First-principles data

crystal, symmetry, method, result
tetragonal IrPtGa2, P4/mmm, DFT (r2SCAN), convex hull distance ΔE_hull 103 meV atom⁻¹; atomization energy per atom 5.09 eV/atom; electronic density of states at the Fermi level N(EF) 0.25 per eV per atom; γ_band 2.32 mJ/(mol K²); density 15.28 g/cm³; energy of formation including the spin-orbit interaction -0.442 eV/atom
SrPt3In6, P21/m, DFT (r2SCAN), convex hull distance ΔE_hull 63 meV atom⁻¹; atomization energy per atom 3.94 eV/atom; electronic density of states at the Fermi level N(EF) 0.42 per eV per atom; γ_band 10.0 mJ/(mol K²); density 9.67 g/cm³; energy of formation including the spin-orbit interaction -0.604 eV/atom
Ca4MgPt, F-43m, DFT (r2SCAN), convex hull distance ΔE_hull 9 meV atom⁻¹; atomization energy per atom 3.08 eV/atom; electronic density of states at the Fermi level N(EF) 0.70 per eV per atom; γ_band 9.84 mJ/(mol K²); density 3.38 g/cm³; energy of formation including the spin-orbit interaction -0.438 eV/atom
hexagonal Cr3GaC2, P63/mmc, DFT (r2SCAN), convex hull distance ΔE_hull 8 meV atom⁻¹; atomization energy per atom 4.82 eV/atom; electronic density of states at the Fermi level N(EF) 0.51 per eV per atom; γ_band 7.26 mJ/(mol K²); density 6.35 g/cm³